Simulation summary

CaEuSn4 (space group P2/m) | vdW-DF-cx+U | electronic DOS in a window of about ±0.4 eV centered on the Fermi energy: 0.166 states/eV per atom | spin polarisation of the electronic states near the Fermi level: 11.56 % | highest spin moment of any atom: 6.759 μ_B
Li2UTi2Se6 (space group C2/m) | r²SCAN | μ_0M_s: 0.19 T | spin polarization at the Fermi level: 100 %
YB6 (space group Pm-3m) | r²SCAN | ΔEf: -0.46 eV/atom
Y3RhPt2InGe2 (space group Amm2) | r²SCAN | electric field gradient (EFG) Vzz at rhodium nuclei: 7.83 ×10²¹ V/m² | electric field gradient (EFG) Vzz at indium nuclei: -5.02 ×10²¹ V/m² | EFG asymmetry parameter η at the In site: 0.55 | magnitude of CQ(In): 93.7 MHz | highest In NQR frequency: 15.2 MHz
U2RhIn8 (space group P4/mmm) | r²SCAN | bulk elastic modulus: 76 GPa
Ba3AlSn2 (space group Pnma) | r²SCAN | 5p-projected electron count per Sn site in the occupied bands: 3.9 | band center ε_5p − EF of occupied Sn states: -1.40 eV
InBr3 (space group C2/m) | r2SCAN+rVV10 | F_vib(50 K): 20 meV/atom | F_vib(100 K): 12 meV/atom | F_vib(200 K): -17 meV/atom | F_vib(298 K): -57 meV/atom | F_vib(600 K): -225 meV/atom | F_vib(1000 K): -507 meV/atom
Mg3IrO6 (space group Ia-3) | r²SCAN | volume per atom: 10.7 A^3/atom
Ta0.68Nb0.18Al0.14O2.36 glass | r2SCAN+rVV10 (remark: a learned potential made the glass; this method failed its lab check; its conductivities tend to be low) | harmonic (Allen-Feldman) thermal conductivity at 600 K: 0.847 W m⁻¹ K⁻¹
Au2HfAl (space group Fm-3m) | r²SCAN | crystallographic density Dx: 14.08 g/cc | energy relative to competing phases: 46 meV/atom | crystal binding energy relative to isolated atoms: 4.73 eV/atom | DOS at EF: 0.26 per eV per atom
Ti2PTe2 (space group R-3m) | r2SCAN+rVV10 | real permittivity ε′ at 633 nm: 7.8 | optical dielectric constant (imaginary part, 633 nm): 18
amorphous Al77Ge13B10 oxide | r2SCAN+rVV10 (remark: a learned potential made the glass) | dens.: 3.410 g/cc | modulus of elasticity in tension: 145.084 GPa | average cation coordination number: 4.556 | average distance between bonded atoms: 1.785 Å | formation energy per atom: -2.938 eV/atom
CsTlRuO4 (space group I-4) | r2SCAN+rVV10 | mean Cs Bader volume: 39.3 Å3 | mean Tl Bader volume: 34.4 Å3 | mean Ru Bader volume: 13.4 Å3 | mean O Bader volume: 19.6 Å3
La3Mg11 (space group Immm) | r²SCAN | plasma frequency: 2.46 eV | RMS Fermi velocity: 3.22 ×10⁵ m/s | bulk resistivity × electron mean free path: 28.9 ×10⁻¹⁶ Ω m² | smallest principal plasma frequency: 2.09 eV | Drude plasma energy (maximum over directions): 2.65 eV | resistivity–mean free path product along the best axis: 24.9 ×10⁻¹⁶ Ω m²
FeRuRhSi (space group F-43m) | r²SCAN | DOS at EF: 0.53 per eV per atom
NiIrPt (space group P4/nmm) | r²SCAN | electric field gradient (EFG) Vzz at nickel nuclei: 3.05 ×10²¹ V/m² | EFG asymmetry parameter η at the Ni site: 0.00 | magnitude of CQ(Ni): 12.0 MHz | highest Ni NQR frequency: 5.98 MHz
C5H9NO6S (space group P-1) | r2SCAN+rVV10 | 2p-projected electron count per C site in the occupied bands: 2.2 | VBM-referenced center of mass of the occupied C 2p partial DOS: -5.84 eV | 1s-projected electron count per H site in the occupied bands: 0.5 | VBM-referenced center of mass of the occupied H 1s partial DOS: -6.56 eV | 2p-projected electron count per O site in the occupied bands: 4.7 | VBM-referenced center of mass of the occupied O 2p partial DOS: -3.78 eV
CsGeBr2F (space group Cm) | r2SCAN+rVV10 | magnitude of CQ(Ge): 63.3 MHz | highest Ge NQR frequency: 10.6 MHz | electric field gradient (EFG) Vzz at bromine nuclei: 23.4 ×10²¹ V/m² | EFG asymmetry parameter η at the Br site: 0.12 | magnitude of CQ(Br): 175 MHz | highest Br NQR frequency: 87.6 MHz
Pm-3m MgAu(111) on P6/mmm FeSn(0001) | r2SCAN+rVV10 | work of separation W_sep: 2.26 J/m² | shortest distance across the interface: 2.62 Å | contact potential difference (CPD): -0.42 eV
K3MgH5 (space group I4/mcm) | r²SCAN | E_hull: 40 meV/atom | crystal binding energy relative to isolated atoms: 2.07 eV/atom | crystallographic density Dx: 1.46 g/cc
BaPbF6 (space group R-3) | r²SCAN | stiffness matrix element C15: 0.2 GPa
RhB (space group Pnma) | r²SCAN | electric field gradient (EFG) Vzz at rhodium nuclei: 2.48 ×10²¹ V/m² | EFG asymmetry parameter η at the Rh site: 0.78 | electric field gradient (EFG) Vzz at boron nuclei: -0.26 ×10²¹ V/m² | EFG asymmetry parameter η at the B site: 0.27 | magnitude of CQ(B): 0.251 MHz | highest B NQR frequency: 0.127 MHz
Sr2Bi2O5 (space group P21/m), Cl on O's site, site 4f at 0.19 0.51 0.93 | r2SCAN with HSE06 band edges | (1+/0) donor level above the valence band: 2.62 eV | (1+/0) donor level below the conduction band: 0.59 eV | (0/1-) acceptor level above the valence band: 2.84 eV | (0/1-) acceptor level below the conduction band: 0.37 eV
BaIn2O4 (space group P21/c), Sn(In), crystallographic site 4e, x/a = 0.08, y/b = 0.24, z/c = 0.19 | r2SCAN with HSE06 band edges | (1+/0) donor level above the valence band: 2.70 eV | (1+/0) donor level below the conduction band: 0.01 eV